Simulation summary

DFT-r2SCAN run on Nd3Os (Pnma) finished: volume per atom = 29.6 Å^3/atom
r²SCAN+rVV10 run on PaPbRbS4 (Imma, no. 74) finished: electron effective mass along [100] = 2.3 m₀, effective mass of electrons along the crystallographic b axis = 15 m₀, electron effective mass along the c axis = 26 m₀
r²SCAN+U run on Na6MnCl8 (Fm-3m) finished: ΔHf = -2.00 eV atom⁻¹
DFT-r2SCAN run on type-I clathrate Si (Pm-3n) finished: E_hull = 93 meV/atom, cohesive energy = 4.58 eV atom⁻¹, ρ_calc = 2.03 g/cm³; vs observed: Si (Fd-3m): cohesive energy 4.64 eV per atom (at 0 K); Si (phase not stated): density 2.33 g/cm³ (77 K)
DFT-PBEsol run on tantalum diarsenide (C2/m, no. 12) finished: Voigt–Reuss–Hill shear modulus = 104.0 GPa, E_VRH = 252.5 GPa, Hill-averaged Poisson ratio = 0.214, aggregate compressional wave velocity VP = 5.254 km s⁻¹, transverse elastic wave velocity in the polycrystal = 3.171 km s⁻¹, Debye characteristic temperature from elastic data = 400.5 K
DFT-r2SCAN run on C15 TiCo2 (Fd-3m) finished: average on-site force constant of Ti = 95 N/m, average on-site force constant of Co = 180 N/m
DFT-r2SCAN run on Bi3NbO9Zr (P2_1, no. 4) finished: elastic constant C11 = 155 GPa, elastic constant C12 = 28.7 GPa, elastic constant C13 = 47.1 GPa, elastic constant C22 = 143 GPa, elastic constant C23 = 33.4 GPa, elastic constant C33 = 106 GPa
DFT-r2SCAN run on zircon (ZrSiO4), vacancy-Y pair (Vac_O–Y_Zr) finished: (−/+) transition level above the valence band = 2.76 eV
DFT-r2SCAN run on Sr2IrPd3Sn4 (P-4m2) finished: real relative permittivity (n² − k²) at 633 nm = -9.6, imaginary permittivity ε″ at 633 nm = 11
DFT-r2SCAN run on Al3Au4InSr2 (P-4m2, no. 115) finished: ε2 at 3 eV excluding the intraband (Drude) term = 5.1, ε2 at 5 eV excluding the intraband (Drude) term = 5.3
DFT-r2SCAN run on RhSb2 (P21/c), at 600 K finished: median free path of the heat carriers = 43 nm, median heat-carrier speed = 2.4 km s⁻¹, κ-weighted median phonon relaxation time = 16 ps
DFT-r2SCAN run on Al3Ba2Si (Pmm2, no. 25) finished: g(EF) = 0.52 per eV per atom